First-principles data

Compound	Symmetry	System	Functional	Remark	Result
half-Heusler HoNiBi	-	-	HSE06	-	electrical conductivity per relaxation time σ/τ of the undoped material at 300 K 0.019 ×10¹⁸ per Ω m s; electrical conductivity per relaxation time σ/τ of the undoped material at 600 K 0.80 ×10¹⁸ per Ω m s; electrical conductivity per relaxation time σ/τ of the undoped material at 900 K 3.4 ×10¹⁸ per Ω m s
Mo4O11	P1, triclinic	-	HSE06	-	calculated VBM–CBM gap 0.6 eV
NO3Br	P212121	-	r2SCAN+rVV10	-	band-gap shift per unit pressure 17.9 meV/GPa; calculated bandgap volume deformation potential α_V -0.24 eV; calculated dE_g^dir/d ln V -0.44 eV; hydrostatic bulk modulus 13.5 GPa
Hg2TcBr8	C2/m, monoclinic	-	r2SCAN+rVV10	-	electron effective mass at 12° from the a axis 14 m_0; effective mass of electrons along the crystallographic b axis 16 m_0; electron effective mass in a direction tilted 12 degrees from the perpendicular to the ab plane 21 m_0
La3Rh4Al2	C2/m, monoclinic	-	r2SCAN	-	E_f -0.8 eV atom⁻¹
Sc4TiPt5	P4/mmm	-	r2SCAN	-	D(E_F) 0.75 per eV per atom
Mn3Co2	R-3m, rhombohedral	-	r2SCAN	-	modulus of rigidity (G) 79.0 GPa; E-modulus 195 GPa; transverse contraction ratio 0.24; calculated density 7.61 g cm⁻³; hydrostatic bulk modulus 123 GPa; universal anisotropy factor A_U 1.7
LaAgSeSO8	P3m1, trigonal	-	GW (G0W0 from r2SCAN)	-	calculated lowest direct bandgap 6.016 eV
FeAg2Al3Ga3	P-62m	on the lattice of FeZn2Al3Ga3	r2SCAN	-	D(E) averaged from about 0.2 eV below to about 0.2 eV above E_F 0.582 states/eV per atom
amorphous GeO2	-	interstitial H atom (H_i), mean over sites, Fermi level at the valence band's top, against H2 molecules	HSE06	this method failed its lab check; a learned potential made the glass	formation energy of the defect with charge +1 -3.60 eV; formation energy of the defect with charge 0 0.68 eV; formation energy of the defect with charge -1 4.62 eV
A15 Nb3In	-	-	PET-OMAD-S (machine-learned potential)	-	E_f 0.0 eV atom⁻¹
RuCo6Ni	P4/mmm	-	r2SCAN	-	K_0 209 GPa
RbAgNdCl5	C2/c, monoclinic	-	HSE06	4f levels left out	calculated VBM–CBM gap 4.8 eV
Y3NiBS7	P63	-	r2SCAN	-	K_0 74 GPa
SnV2O6	C2/m, monoclinic	-	r2SCAN	has imaginary modes	minimum phonon frequency (negative if imaginary) -298 cm^-1
ScMgRhZn	F-43m, cubic	-	r2SCAN	-	K_0 103 GPa
TiMnRuRh	F-43m, cubic	-	r2SCAN	-	ε_2 at 0.5 eV excluding the intraband (Drude) term 59; ε_2 at 0.75 eV excluding the intraband (Drude) term 22; ε_2 at 1 eV excluding the intraband (Drude) term 35; ε_2 at 1.25 eV excluding the intraband (Drude) term 39; ε_2 at 1.5 eV excluding the intraband (Drude) term 32; ε_2 at 2 eV excluding the intraband (Drude) term 31
C16H12N2O	P2_1, monoclinic	-	r2SCAN+rVV10	-	per-atom electron population of the occupied N(2p) states 3.1; occupied N 2p band center relative to the valence band maximum -5.07 eV
defect antifluorite Li6CoO4	-	Mn substitutional on Li (Mn_Li) (site 2 of 2), 4.17% Mn	HSE06	-	lattice parameter a 6.552 Å; unit-cell parameter c 4.632 Å; change in cell volume per atom 2.110 %
C8H12F6N4O6S2Zn	P-1, triclinic	-	r2SCAN+rVV10	-	elastic constant C44 6.0 GPa; elastic constant C55 7.8 GPa; elastic constant C66 3.2 GPa; elastic constant C14 -0.1 GPa; elastic constant C15 0.6 GPa; elastic constant C16 -1.8 GPa
Ag2GeTeO6	R3, rhombohedral	p-type conduction	r2SCAN + SOC	The undoped crystal's own electrons and holes change the coefficient by 10 μV/K or more up to 10¹⁸ per cm³ at 600 K and up to 10¹⁹ at 900 K, and the second set's often at heavier doping and lower temperature too. Those values, of which some even have their sign reversed, hang on the gap, and on giving electrons and holes the same relaxation time. r2SCAN usually makes a gap too narrow. HSE06 gives these bands a gap of 1.97 eV	peak τ-scaled power factor σS²/τ at 300 K 32 ×10¹⁰ W/(m K² s); peak τ-scaled power factor σS²/τ at 600 K 48 ×10¹⁰ W/(m K² s); peak τ-scaled power factor σS²/τ at 900 K 49 ×10¹⁰ W/(m K² s)
Be2SnSiP4	I-4	at 300 K	r2SCAN	-	lattice thermal conductivity 43 W/mK; lattice thermal conductivity κ_l in the absence of isotopic disorder 48 W/mK; lattice thermal conductivity including grain-boundary scattering (100 nm grains) 12 W/mK; lattice component of thermal diffusivity 24 mm²/s; C_V/V 1.79 MJ/(m³ K); heat-capacity-weighted relative anharmonic linewidth (% of phonon frequency) 0.31
CaPd4Zn2	Fmmm, orthorhombic	-	r2SCAN	-	D(E_F) 0.27 per eV per atom
Y2Pd9Cu	P4/mmm, tetragonal	-	r2SCAN	-	plasma energy 3.33 eV; rms electron group velocity at E_F 2.65 ×10⁵ m/s; ρλ 15.3 ×10⁻¹⁶ Ω m²; smallest intraband plasma frequency 2.91 eV; largest principal value of ω_p 3.51 eV; resistivity–mean free path product along the best axis 14.8 ×10⁻¹⁶ Ω m²
Ba3AgSbO6	R-3c	at 300 K	r2SCAN	-	median phonon mean free path for heat conduction 16 nm; median phonon group velocity (heat-carrying modes) 2.0 km s⁻¹; median relaxation time of heat-carrying phonons 7.4 ps
VRu2Ir	Amm2, orthorhombic	-	r2SCAN	-	nearest-neighbour V–Ru distance 2.63 Å; nearest-neighbour V–Ir distance 2.64 Å
Ca2ZnSb2	Pnma, orthorhombic	-	HSE06	-	calculated VBM–CBM gap 0.6 eV
K2TlNpTe4	P2/m, monoclinic	-	HSE06	-	calculated VBM–CBM gap 0.0 eV
Rh2Al2Ge	C2/m, monoclinic	-	r2SCAN	-	atomic volume 15 Å³/atom
AuVO3	Pbcm, orthorhombic	(100) face	r2SCAN	-	surface IP 5.7 eV
Cd3(AsO4)2	P2_1/c, monoclinic	Si substitutional on As (Si_As), site 4e at 0.08 0.64 0.89	HSE06	further charges may be stable	acceptor ionization energy (1−/0) 1.17 eV; trap depth E_c − E_t (1−/0) 2.33 eV
Y7Pt3	P6_3mc, hexagonal	(0001) face	r2SCAN	-	surface energy per unit area 1.1 J/m^2